Simulation summary

| Crystal | Space group | System | Functional | Result |
|---|---|---|---|---|
| (001) SrGe$_2$B$_2$O$_8$ surface | Pnma | terminated by SrO$_3$ over 2 B, from the bulk band edges | hybrid DFT (HSE06) | surface ionization potential 8.09 eV |
| Mg$_5$Zn$_4$Sn | P4/mmm | - | DFT (r2SCAN) | unscreened intraband plasma energy 8.19 eV; minimum unscreened ħω_p over polarizations 7.54 eV; energy of the lowest plasmon mode 12.10 eV; −Re(ε)/Im(ε) at a wavelength of 633 nm 1.7; percentage of solar radiation absorbed by an opaque slab 14 %; T$_{lum}$ (film thickness 10 nm) 19 % |
| PdAu$_5$Zn$_6$ | Cmmm | - | DFT (r2SCAN) | calculated band-gap energy (incl. SOC) 0.00 eV |
| SbSeO | I4/mmm | - | DFT (LDA) | softest optical mode frequency at q = 0 (negative if unstable) 43.44 cm⁻¹ |